DFT results

* TiAg2 (I4/mmm): PET-OMat-S (machine-learned potential) lowest optical phonon frequency at Γ (imaginary shown as negative) 141.6 cm⁻¹
* spinel HgAl2S4: r2SCAN+rVV10 rigidity modulus 35 GPa, E-modulus 92 GPa